Calculated properties

Formula & Symmetry & Theory & Result \\
\hline
silicon (Si) & - & DFT-PBEsol & unit-cell volume (8 atoms) 160.3 Å³ \\
AlHBrI & P-3m1 & HSE06+D3(BJ) & cell volume 152.7 Å³; number of atoms in the cell 8 \\
BaAg2VS4 & I222 & DFT-PBEsol & cell volume (Z = 2) 357.7 Å³; volume per atom 22.36 Å³ \\
Ca1 Mn1 O2 S1 & P4/mmm & PET-OMat-S (machine-learned potential) & volume of the conventional unit cell 73.16 Å³; number of atoms in the cell 5 \\
Ge2 Hg1 Te4 Zn1 & C2/m & DFT-r2SCAN & volume of the conventional unit cell 418.1 Å³; number of formula units Z 2; volume per atom 26.13 Å³ \\
K1 Lu1 Po2 & P63/mmc & vdW-DF-C09 & volume of the unit cell (Z = 2) 285.9 Å³ \\
Ga1 In1 N4 Sc2 & Cmmm & DFT-PBEsol & unit-cell volume 178.0 Å³; number of formula units Z 2 \\
Al3 Au5 Pd1 Zr3 & Imm2 & DFT-r2SCAN & volume of the unit cell (24 atoms) 427.8 Å³ \\